Calculated properties

| Compound | Space group | System | Method | Remark | Result | experimental value |
|---|---|---|---|---|---|---|
| C7H5ClO2Ru | P2_1/c, #14 | - | r2SCAN+rVV10 | - | H–C nearest-neighbor distance 1.08 Å; C–O nearest-neighbor distance 1.15 Å; Ru–C nearest-neighbor distance 1.87 Å; Ru–Cl nearest-neighbor distance 2.42 Å | - |
| Sr4S3 | R-3m, #166 | - | r2SCAN+rVV10 | - | ε_2^inter(0.5 eV) 18; ε_2^inter(0.75 eV) 7.1; ε_2^inter(1 eV) 3.3; ε_2^inter(1.25 eV) 2.3; ε_2^inter(1.5 eV) 1.8; ε_2^inter(2 eV) 1.4 | - |
| Ti2Ta2C3 | C2/m | (201) surface, ending in Ti over C | r2SCAN | - | surface energy 2.42 J m-2 | - |
| AuAs | P-3m1, #164 | at the lattice parameters of PtAs | HSE06 | - | electronic DOS in a window of about ±0.2 eV centered on the Fermi energy 0.320 states/eV per atom; Fermi velocity averaged over the Fermi surface 9.788 10⁵ m/s | - |
| KNaCoBr4 | P2_1/m, #11 | - | HSE06 | - | computed smallest valence-to-conduction band separation at the same k-point 4.26 eV | - |
| rubidium silver bismuth chloride | I4/m, #87 | - | r2SCAN+rVV10 shifted to the HSE06 gap | - | zero-frequency electronic refractive index 1.94; high-frequency dielectric constant ε_∞ 3.75; 589 nm refractive index 2.02; static electronic birefringence 0.021; birefringence at 589 nm 0.028; constringence 15 | - |
| Li3Ag7Sn2 | I4/mmm | - | r2SCAN | - | enthalpy of formation -0.16 eV atom⁻¹ | - |
| Mg2Ag4In3 | R-3m, #166 | - | r2SCAN | - | computed energy gap 0.00 eV | - |
| BaAu2Sn4 | P4_2/mnm, #136 | - | r2SCAN | - | computed energy gap 0.00 eV | - |
| HgUBr6 | P-1, #2 | - | r2SCAN+U shifted to the HSE06 gap | - | zero-frequency electronic refractive index 2.05; high-frequency dielectric constant ε_∞ 4.19; 589 nm refractive index 2.15; static electronic birefringence 0.140; birefringence at 589 nm 0.174; constringence 12 | - |
| CoIn7Ga8Al16O48 | C2, #5 | - | r2SCAN | the magnetic order is undecided | net magnetic moment μ 0.05 μB per atom | - |
| LaMg14Al | Amm2 | - | r2SCAN | - | Re ε_r at 633 nm wavelength -27; imaginary permittivity ε″ at 633 nm 17 | - |
| distorted trirutile CrTa2O6 | - | - | r2SCAN+U | - | V_zz at the Cr nucleus 6.48 ×10²¹ V/m²; asymmetry parameter η of the Cr EFG tensor 0.69; absolute value of eQV_zz/h at the chromium nucleus 23.5 MHz; highest nuclear quadrupole resonance frequency of chromium 12.7 MHz; V_zz at the Ta nucleus 11.5 ×10²¹ V/m²; asymmetry parameter η of the Ta EFG tensor 0.28 | - |
| AuCu3-type PuPd3 | - | - | r2SCAN | - | 6d-projected electron count per Pu site in the occupied bands 2.4; centre of gravity of the occupied Pu 6d states with respect to the Fermi energy -3.13 eV; 5f-projected electron count per Pu site in the occupied bands 5.2; centre of gravity of the occupied Pu 5f states with respect to the Fermi energy -0.98 eV; 4d-projected electron count per Pd site in the occupied bands 9.2; centre of gravity of the occupied Pd 4d states with respect to the Fermi energy -2.93 eV | - |
| non-crystalline Ga9Si6Te57.8Se27.2 | - | - | a learned potential | - | ρ_mass 5.070 g/cm3; atomic number density ρ_0 29.587 atoms/nm³; average coordination number 2.490 | - |
| Li3NiCoMnO6 | C2, #5 | - | r2SCAN+U | - | convex hull distance ΔE_hull 12 meV atom⁻¹; mass per unit volume 4.78 g/cm3 | Li3NiCoMnO6 (R-3m): density 4.7 g/cm³ |
| MgMn2SnO6 | R3, #146 | - | r2SCAN+U and HSE06 | - | max. thickness-shear k² 2.8 %; thin-film piezo coefficient e31f (max.) 0.79 C/m²; largest piezoelectric energy harvesting (PEH) figure of merit 4.9 GPa | - |
| Hf2Co3Si | P6_3/mmc, #194 | - | r2SCAN | - | reflectance dip wavelength 480 nm; R at the reflectance dip 52 % | - |
| delafossite palladium cobalt oxide | - | - | BEEF-vdW | - | aggregate shear modulus 81.6 GPa; isotropic Young's modulus 213 GPa; Poisson's ratio (polycrystalline average) 0.307; c11 287 GPa; c12 104 GPa; c13 112 GPa | - |
| HfWVN3 | Imm2, #44 | - | r2SCAN | - | electronic DOS in a window of about ±0.2 eV centered on the Fermi energy 0.435 states/eV per atom | - |
| Ag2BeGeSe4 | I-4, #82 | - | DD-RSH-CAM with spin-orbit coupling | - | computed energy gap 1.99 eV | - |
| digallium pentatelluride | C2/m, #12 | calculated at 300 K | r2SCAN+rVV10 | - | median mean free path of heat-carrying phonons 24 nm; median speed of heat-carrying phonons 1.4 km s⁻¹; median τ of heat-carrying phonons 17 ps | - |
| LaTi2Rh2 | I4/mmm, #139 | - | r2SCAN | - | Ti–Rh nearest-neighbor distance 2.52 Å; La–Rh nearest-neighbor distance 3.34 Å | - |
| CaFe2Al2C | P4/mmm | - | r2SCAN | - | volume per atom 14.5 Å^3/atom | - |